First-principles data

Y2InN3 (Immm) by DFT (PBEsol) => unit cell volume (Z = 2) 165.2 Å³, volume per atom 13.77 Å³
TaS4 (P4/mcc) by WC => unit cell volume 182.9 Å³, number of atoms in the cell 10, volume per atom 18.29 Å³
ordered BaTi$_{0.5}$Zr$_{0.5}$O$_{3}$ (P4/mmm) by MACE-MPA-0 (machine-learned potential) => unit cell volume (10 atoms) 142.4 Å³
SrMg2Rh2 (I4/mmm) by r2SCAN meta-GGA => unit cell volume 209.8 Å³, number of formula units Z 2, volume per atom 20.98 Å³
Zr$_{2}$CuGe$_{2}$ (zirconium copper germanide) (C2/m) by r2SCAN meta-GGA => unit cell volume (Z = 4) 344.4 Å³, volume per atom 17.22 Å³
LiCaAu$_{2}$ intermetallic (Fm$\bar{3}$m) by r2SCAN meta-GGA => unit cell volume 325.0 Å³, number of formula units Z 4, volume per atom 20.31 Å³
HfMoSe₃Te (P3m1) by r2SCAN+rVV10 => unit cell volume (6 atoms) 143.1 Å³
BaMoAsO$_{6}$ (P$\bar{3}$1c) by DFT (PBEsol) (remark: doubtful) => unit cell volume 259.7 Å³, number of formula units Z 2
ScAlSe₃ (P3m1) by DFT-LDA => unit cell volume 116.1 Å³, number of atoms in the cell 5, volume per atom 23.22 Å³
InAl2As3 (P3m1) by PET-OMAD-S (machine-learned potential) => unit cell volume 147.5 Å³, number of formula units Z 1
Y2CuAl (Fm-3m) by MS0 => unit cell volume (16 atoms) 363.1 Å³
ZrRuSi2 (P4/mmm) by PET-OMat-S (machine-learned potential) => unit cell volume (4 atoms) 60.99 Å³
LaIr$_{2}$B$_{2}$ (lanthanum iridium boride) (I4/mmm) by DFT (PBEsol) => unit cell volume 151.7 Å³, number of formula units Z 2
antiperovskite La3AlN (Pm-3m) by PET-OMAD-S (machine-learned potential) => unit cell volume (Z = 1) 130.0 Å³
Mg$_{2}$Pd$_{3}$Sb (magnesium palladium antimonide) (C2/m) by MACE-MPA-0 (machine-learned potential) => unit cell volume 202.0 Å³, number of formula units Z 2
ThRu2Ga2 (I4/mmm) by PET-OMat-S (machine-learned potential) => unit cell volume (10 atoms) 185.9 Å³
KTlS$_{3}$ (potassium thallium sulfide) (Cmc2$_{1}$) by PET-OMat-S (machine-learned potential) => unit cell volume (Z = 4) 563.2 Å³
HgZnO2 (R-3m) by SevenNet-0+D3(BJ) (machine-learned potential) => unit cell volume (hexagonal axes, 12 atoms) 165.5 Å³
PbHg$_{2}$Zn$_{3}$Se$_{6}$ (lead mercury zinc selenide) (Pmm2) by r2SCAN meta-GGA => unit cell volume (12 atoms) 327.7 Å³
Li$_{2}$BaSrBi$_{2}$ intermetallic (C2/m) by LC-ωPBE => unit cell volume 366.3 Å³, number of formula units Z 2, volume per atom 30.52 Å³
Bi$_{2}$SeTe$_{2}$ (C2/m) by HSE06+D3(BJ) => unit cell volume (Z = 2) 305.8 Å³, volume per atom 30.58 Å³
SrMgTi$_{2}$O$_{6}$ (strontium magnesium titanium oxide) (Fm$\bar{3}$m) by LDA+U => unit cell volume 447.5 Å³, number of atoms in the cell 40, volume per atom 11.19 Å³
Tl$_{2}$Te$_{3}$Br (Cmcm) by r2SCAN+rVV10 => unit cell volume 811.9 Å³, number of formula units Z 4
Ca$_{5}$GeSb$_{2}$ (Pnma) by r2SCAN+rVV10 => unit cell volume (32 atoms) 958.4 Å³
CrFe$_{2}$Ni intermetallic (I4/mmm) by r2SCAN meta-GGA => unit cell volume (Z = 2) 93.92 Å³, volume per atom 11.74 Å³
S$_{2}$MoO$_{9}$ (Cmmm) by PW91 => unit cell volume 281.7 Å³, number of formula units Z 2
lead disulfide (P6$_{3}$mc) by vdW-DF-C09 (remark: doubtful: it relaxed to a cell whose proportions differ from the given one's by over 8%) => unit cell volume 138.4 Å³, number of formula units Z 2, volume per atom 23.07 Å³
Mg$_{2}$AlSn intermetallic (I4/mmm) by r2SCAN meta-GGA => unit cell volume 167.4 Å³, number of atoms in the cell 8, volume per atom 20.93 Å³
TiAg$_{3}$ intermetallic (P6$_{3}$/mmc) by r2SCAN meta-GGA (remark: doubtful) => unit cell volume (Z = 2) 138.2 Å³
tribarium tungstate (Fm$\bar{3}$m) by r2SCAN meta-GGA => unit cell volume 695.4 Å³, number of atoms in the cell 40
Sr$_{3}$PtZn$_{3}$ intermetallic (C2/m) by r2SCAN meta-GGA => unit cell volume (28 atoms) 763.0 Å³, volume per atom 27.25 Å³
Co$_{5}$WSi$_{4}$ (cobalt tungsten silicide) (P4/mmm) by DFT (PBEsol) => unit cell volume 108.5 Å³, number of formula units Z 1